## CsK2InP2 (No. 72)
r²SCAN+rVV10 results
In–P nearest-neighbor distance: 2.64 Å
K–P nearest-neighbor distance: 3.22 Å
shortest Cs–Cs bond length: 3.49 Å

## RhPd14Sn (No. 38)
r2SCAN results
shortest Pd–Pd bond length: 2.76 Å
Pd–Sn nearest-neighbor distance: 2.76 Å
Rh–Pd nearest-neighbor distance: 2.76 Å

## KCeThTe6 (No. 38)
r²SCAN+rVV10 results
shortest Te–Te bond length: 2.93 Å
Th–Te nearest-neighbor distance: 3.16 Å
Ce–Te nearest-neighbor distance: 3.18 Å
K–Te nearest-neighbor distance: 3.60 Å

## Hf8RhCu3 (No. 123)
r2SCAN results
Hf–Rh nearest-neighbor distance: 2.81 Å
Hf–Cu nearest-neighbor distance: 2.84 Å

## Tl3SbBr6 (No. 84)
r²SCAN+rVV10 results
Sb–Br nearest-neighbor distance: 2.79 Å
Tl–Br nearest-neighbor distance: 3.26 Å

## Mn2PdO6 (C2/m)
r²SCAN+U+rVV10 results
Mn–O nearest-neighbor distance: 1.90 Å
Pd–O nearest-neighbor distance: 1.99 Å

## BaPt(SO4)2 (No. 12)
r2SCAN results
S–O nearest-neighbor distance: 1.44 Å
Pt–O nearest-neighbor distance: 2.02 Å
Ba–O nearest-neighbor distance: 2.71 Å

## Sc4Ag2In5 (No. 10)
r2SCAN results
shortest Ag–Ag bond length: 2.73 Å
Ag–In nearest-neighbor distance: 2.83 Å
Sc–Ag nearest-neighbor distance: 2.97 Å
shortest In–In bond length: 3.01 Å

## MnFe5Ni6 (No. 65)
r2SCAN results
shortest Fe–Fe bond length: 2.48 Å
Fe–Ni nearest-neighbor distance: 2.48 Å
Mn–Ni nearest-neighbor distance: 2.51 Å

## Y6C2O2N (No. 12)
r2SCAN results
Y–N nearest-neighbor distance: 2.36 Å
Y–C nearest-neighbor distance: 2.40 Å
Y–O nearest-neighbor distance: 2.48 Å

## Tl2InPuBr8 (No. 10)
r²SCAN+rVV10 results
In–Br nearest-neighbor distance: 2.57 Å
Pu–Br nearest-neighbor distance: 2.83 Å
Tl–Br nearest-neighbor distance: 3.19 Å

## SrMgSi (No. 129)
r2SCAN results
Mg–Si nearest-neighbor distance: 2.79 Å
Sr–Si nearest-neighbor distance: 3.34 Å

## HfCrSi (Pnma)
r2SCAN results
Cr–Si nearest-neighbor distance: 2.48 Å
Hf–Si nearest-neighbor distance: 2.69 Å

## Hf2AgAu (No. 99)
r2SCAN results
Hf–Au nearest-neighbor distance: 2.86 Å
Hf–Ag nearest-neighbor distance: 2.89 Å

## AlRhO4 (No. 109)
r2SCAN results
Al–O nearest-neighbor distance: 1.86 Å
Rh–O nearest-neighbor distance: 1.92 Å

## SrPt2ZnIn (No. 119)
r2SCAN results
shortest Pt–Pt bond length: 2.64 Å
Pt–In nearest-neighbor distance: 2.67 Å
Pt–Zn nearest-neighbor distance: 2.67 Å
Sr–Pt nearest-neighbor distance: 3.30 Å